Computed values

When Ga3AlN4 (Cm) is calculated with PET-OMat-S (machine-learned potential), the unit cell volume is 183.5 Å³ and the number of atoms in the cell is 16.

When HfPdGe (P-62m) is calculated with r²SCAN, the unit cell volume (Z = 3) is 151.7 Å³.

We ran r2SCAN+rVV10 on HgBiSb (Cm) and found that its unit cell volume (12 atoms) is 363.5 Å³.

We ran PBEsol on La2SbO2 (I4/mmm) and found that its unit cell volume (Z = 2) is 222.4 Å³.

We ran PBEsol on CoPdAu2Ni3 (Imm2) and found that its unit cell volume is 182.0 Å³ and its number of atoms in the cell is 14.

We ran PBEsol on SrBaTi2O6 (P4/mmm) and found that its unit cell volume is 121.5 Å³, its number of formula units Z is 1 and its volume per atom is 12.15 Å³.

We ran MACE-MPA-0 (machine-learned potential) on Al4P3As (I-42m) and found that its unit cell volume is 340.6 Å³ and its number of atoms in the cell is 16.

We ran AM05 on ZnCd4S4Te (I-4m2) (remark: doubtful: the pseudopotential, basis or grid may have caused an error) and found that its unit cell volume is 521.2 Å³, its number of formula units Z is 2 and its volume per atom is 26.06 Å³.

We ran PBE on CdHgTe2 (P1) and found that its unit cell volume is 391.4 Å³ and its number of formula units Z is 3.

We ran PBEsol on CaNiCl6 (R-3) and found that its unit cell volume (hexagonal axes) is 529.3 Å³, its number of atoms in the cell is 24 and its volume per atom is 22.05 Å³.

We ran r²SCAN on Ti2Pd9Al (P4/mmm) and found that its unit cell volume is 176.0 Å³, its number of formula units Z is 1 and its volume per atom is 14.67 Å³.

When InGeSe (R-3m) is calculated with r2SCAN+rVV10, the unit cell volume (hexagonal axes) is 490.9 Å³ and the number of formula units Z is 6.